ordered AlSb0.5As0.5 in I-42d was studied in r2SCAN+rVV10 shifted to the HSE06 gap, where its refractive index at long wavelengths equals 3.02, its electronic permittivity equals 9.12, its refractive index at 589 nm equals 3.39, its birefringence at long wavelengths equals 0.005, its birefringence at 589 nm equals 0.004 and its onset of direct absorption at 1 per μm equals 2.64 eV. NdSe(100)/CuCrO2(1-102) was studied in r2SCAN+rVV10 with HSE06 band edges (remark: this method failed a lab check: a barrier's change between two metals on one substrate; 4f levels left out), where its electron barrier equals 1.03 eV and its hole barrier equals 2.23 eV. Within r2SCAN+rVV10 with HSE06 band edges, an O_Cl center in PrErH2Cl4 in P-6m2 (site 2i at 2/3 1/3 0.14, in equilibrium with the phases into which the crystal would decompose) is found to have a formation energy with Fermi level in mid gap of 2.51 eV. C14H15ClN2O in P-1 was studied in r2SCAN+rVV10, where its electron mass (at 9° from b) equals 6.8 m_e, its electron mass (at 3° from [10−1]) equals 25 m_e and its electron mass (at 28° from [101]) equals 37 m_e. Within r²SCAN, TbPtSn in P-62m is found to have a states at the Fermi level per eV per atom of its element (Tb 5d) of 0.36, a states at the Fermi level per eV per atom of its element (Pt 5d) of 0.14, a states at the Fermi level per eV per atom of its element (Sn 5s) of 0.027 and a states at the Fermi level per eV per atom of its element (Sn 5p) of 0.17. Electron carriers in SiO2 in Fd-3m was studied in HSE06 + SOC, where its highest power factor over relaxation time (300 K) equals 3.3 ×10¹⁰ W/(m K² s), its highest power factor over relaxation time (600 K) equals 9.1 ×10¹⁰ W/(m K² s) and its highest power factor over relaxation time (900 K) equals 17 ×10¹⁰ W/(m K² s). Within r²SCAN, LiDyW2O8 in P2/c (remark: 4f levels left out) is found to have a gap slope with pressure of 1.2 meV/GPa, a calculated gap slope with log volume of -0.09 eV, a calculated least direct gap slope with log volume of 0.13 eV and a hydrostatic bulk modulus of 80.1 GPa. BaTeO3 in P21/m was studied in r2SCAN+rVV10, where its shear modulus equals 26 GPa and its Young's modulus equals 67 GPa. Within PET-OMAD-S (machine-learned potential), SrMg4 in I4/m is found to have a formation energy of -0.01 eV/atom. Within r²SCAN, FePd3 in Imm2 is found to have a plasma frequency of 5.42 eV, a rms Fermi velocity of 5.79 ×10⁵ m/s, a resistivity times mean free path of 11.7 ×10⁻¹⁶ Ω m², a lowest plasma frequency of 4.75 eV, a highest plasma frequency of 6.17 eV and a resistivity times mean free path along best axis of 8.37 ×10⁻¹⁶ Ω m². Within r²SCAN, Ti3GaB4 in Pmmm is found to have a nearest neighbours (B–B) of 1.74 Å, a nearest neighbours (Ga–B) of 2.31 Å and a nearest neighbours (Ti–B) of 2.31 Å. Within HSEsol, RbPaS3 in Pm-3m is found to have a magnetic moment of 0.00 μB/atom. Within SevenNet-0 (machine-learned potential), MgCdHg2Se4 in I-42m is found to have a formation energy of -0.55 eV/atom. Within r2SCAN+rVV10, FrAgPuSe3 in Cmcm is found to have a volume of 30.6 Å³/atom. PbGe3Se6 in Pm (strained +4.5% in shear between [100] and [010]) was studied in HSE, where its calculated band gap equals 0.00 eV. Within AM05, a Re_Si center in Mn5Si3-type Y5Si3 (1 in every 12 substituted) (remark: doubtful: it includes the strain energy of another functional's geometry) is found to have a substitution energy of 2.95 eV. Mn2InO4 in I41/amd was studied in r2SCAN+U, where its density equals 5.62 g/cm³. Within r2SCAN+rVV10, amorphous B75C20H5 (ρ = 1.956 g/cm³) (remark: a learned potential made the glass) is found to have a Young's modulus of 225.166 GPa, a mean coordination of 4.998, a mean bond length of 1.748 Å, a formation energy of 0.301 eV/atom and a pressure of -8.236 GPa. Within r2SCAN + SOC, electron carriers in CuC2NH2Br in P-1 (remark: The undoped crystal's own electrons and holes change the coefficient by 10 μV/K or more up to 10¹⁹ per cm³ at 900 K, and the second set's often at heavier doping and lower temperature too. Those values hang on the gap, and on giving electrons and holes the same relaxation time. r2SCAN usually makes a gap too narrow. HSE06 gives these bands a gap of 2.04 eV) is found to have a Seebeck coefficient at 300 K (doping 1e+18 per cm³) of -686 μV/K, a Seebeck coefficient at 300 K (doping 1e+19 per cm³) of -488 μV/K, a Seebeck coefficient at 300 K (doping 1e+20 per cm³) of -290 μV/K and a Seebeck coefficient at 300 K (doping 1e+21 per cm³) of -97 μV/K. Cs2Cd3SiAs4 in C222 was studied in r2SCAN+rVV10 shifted to the HSE06 gap, where its calculated onset above band gap equals 0.57 eV, its onset of direct absorption at 10 per μm equals 2.23 eV, its direct absorption at 589 nm equals 2.2 per μm and its efficiency of an ideal solar cell 0.5 μm thick by direct absorption equals 22.3 %. Within SevenNet-0 (machine-learned potential), ZrNbN2 in P4/mmm (strained +2.25% in shear between [110] and [001]) (remark: without LO-TO splitting) is found to have a highest zone-center phonon of 373 cm-1. Within HISS, alpha-SnS (biaxially strained by -3% in the (001) plane) is found to have a calculated band gap of 1.38 eV. Experiment gives unstrained SnS (Pnma) a band gap of 1.08 eV (300 K, optical absorption). Within r2SCAN+rVV10, Na2USb2S6 in C2/m is found to have an electron mass (at 8° from the normal to the bc plane) of 13 m_e and an electron mass (along b) of 26 m_e. Nb3Cl8 in P-3m1 was studied in r2SCAN+rVV10, where its rms displacement along one axis at 0 K (Nb) equals 0.035 Å and its rms displacement along one axis at 0 K (Cl) equals 0.052 Å. MoO3 in R3c was studied in r²SCAN, where its distance to the next valence band equals 0.00 eV. beta-Na3AlF6 in Immm was studied in r2SCAN shifted to the HSE06 gap, where its refractive index at long wavelengths equals 1.33, its electronic permittivity equals 1.77, its refractive index at 589 nm equals 1.34, its birefringence at long wavelengths equals 0.000, its birefringence at 589 nm equals 0.000 and its Abbe number equals 110. Measurements on Na3AlF6 (P21/c) find a refractive index of 1.338. Measurements on Na3AlF6 (cryolite, monoclinic, P21/c) find a size of the birefringence of 0.001 (at 589 nm, maximum birefringence). Within r2SCAN+rVV10, V3Se2S4 in P3m1 is found to have a log moment slope with log volume of 0.45 and a hydrostatic bulk modulus of 31.6 GPa. TlNiPaS3 in Cmcm was studied in HSE, where its calculated least direct gap equals 1.51 eV, its calculated band gap with spin-orbit coupling equals 1.17 eV and its calculated least direct gap with spin-orbit coupling equals 1.37 eV. Within r²SCAN, Na2AgNbSe4 in I-42m is found to have a field gradient Vzz (Na) of 0.61 ×10²¹ V/m², a field gradient's asymmetry (Na) of 1, a quadrupole coupling size (Na) of 1.53 MHz, a highest NQR line (Na) of 0.883 MHz, a field gradient Vzz (Ag) of -4.79 ×10²¹ V/m² and a field gradient's asymmetry (Ag) of 0.00. Within r2SCAN+rVV10, RbCaF3(100) covered by VN(100) (remark: this method failed a lab check: work of separation) is found to have a work of separation of 0.549 J/m². Within r²SCAN, AmPt in Cmcm is found to have a mean interband ε2 from 800 to 2500 nm of 27. Within r²SCAN, Nb4VMn5 in P4/mmm is found to have a states at the Fermi level of 0.58 per eV per atom.